According to MS-PBEl, tetragonal Ge1 Pd1 Pt1 (P4/nmm, no. 129) has a volume of the conventional unit cell of 93.55 Å³ and a number of atoms in the cell of 6.
At the DFT (r2SCAN) level, rhombohedral BaTiO3 (R3m) shows a unit-cell volume (hexagonal axes, Z = 3) of 195.6 Å³.
At the DFT (r2SCAN) level, Zr5Sn3O (P63/mcm) shows a volume of the unit cell (Z = 2) of 355.5 Å³.
At the DFT-PBEsol level, tetragonal Fr2 H3 Na1 (I4/mmm, no. 139) shows a volume of the unit cell of 312.1 Å³, a number of formula units Z of 2 and a volume per atom of 26.01 Å³.